* SnAuLu (P6₃mc, hexagonal): LDA cell volume V 128.3 Å³, number of formula units Z 2
* C₁₄H₈Se₂ (P2₁/c, monoclinic): rVV10 cell volume V (Z = 2) 550.2 Å³, volume per atom 11.46 Å³
* PbSrAsSbO6 (F-43m): HSE06 cell volume V (Z = 4) 532.0 Å³
* Cs2Mg2KTlTe4 (Cm): PBEsol cell volume V 810.2 Å³, number of atoms in the cell 20, volume per atom 40.51 Å³
* InHg₂CuS₄ (I4̄2m, tetragonal): r2SCAN cell volume V (16 atoms) 376.3 Å³, volume per atom 23.52 Å³
* MgBiO₂Cl (P4mm, tetragonal): r2SCAN+rVV10 cell volume V 88.70 Å³, number of formula units Z 1
* bismuthyl nitrate (Pcca, orthorhombic): optB86b-vdW cell volume V 302.4 Å³, number of formula units Z 4
* CuAuS (Cmcm, orthorhombic): MACE-MPA-0 (machine-learned potential) cell volume V 230.7 Å³, number of atoms in the cell 12
* MAB phase manganese aluminum boride: r2SCAN cell volume V 96.00 Å³, number of formula units Z 2
* MnZnTe2 (P-4m2): r2SCAN+rVV10 cell volume V (Z = 1) 112.1 Å³
* samarium oxyfluoride (R3̄m, rhombohedral): PBEsol cell volume V (hexagonal axes, 18 atoms) 249.8 Å³
* ZnLiRbSe₂ (I4̄m2, tetragonal): r2SCAN+D3(BJ)-ATM cell volume V (10 atoms) 238.2 Å³
* GaNb₂Ta (P4/mmm, tetragonal): PET-OMAD-S (machine-learned potential) cell volume V (4 atoms) 67.68 Å³
* CdMg₂Se₃ (Cmc2₁, orthorhombic): r2SCAN+rVV10 cell volume V (Z = 4) 643.0 Å³
* Cr₂ZrB₄ (Immm, orthorhombic): MACE-MPA-0 (machine-learned potential) cell volume V 130.5 Å³, number of atoms in the cell 14
* indium(III) bromide (P2₁/c, monoclinic): PET-OMAD-S+D3(BJ) (machine-learned potential) cell volume V (16 atoms) 492.0 Å³, volume per atom 30.75 Å³